Calculated properties

Compound, Space group, Theory, States at the Fermi level [per eV per atom]
Sr6PtAg2 intermetallic, "P21/c, monoclinic", DFT (r2SCAN), 0.63
Zr2AsPS2, "Imm2, orthorhombic", DFT (r2SCAN), 0.17
Ti5ZnBi2 intermetallic, "I4/mcm, tetragonal", DFT (r2SCAN), 0.63
Y2CTe, R-3m, DFT (r2SCAN), 0.080
Pt2AlSi (platinum aluminum silicide), "P4mm, tetragonal", DFT (r2SCAN), 0.31
Ga3IrRhNiTi3, "P-6, hexagonal", DFT (r2SCAN), 0.19
Y3Zn3Al2 intermetallic, "Cmcm, orthorhombic", DFT (r2SCAN), 0.63
Ca2Ag2Sn, P4/mbm, DFT (r2SCAN), 0.38
LaRh2ZnSi, P4/nmm, DFT (r2SCAN), 0.34
VNi9Ga2 intermetallic, "P4/mmm, tetragonal", DFT (r2SCAN), 0.53
Hf4AuGaN2 (hafnium gold gallium nitride), "P-6m2, hexagonal", DFT (r2SCAN), 0.31
ZrRhGa5 intermetallic, "P4/mmm, tetragonal", DFT (r2SCAN), 0.31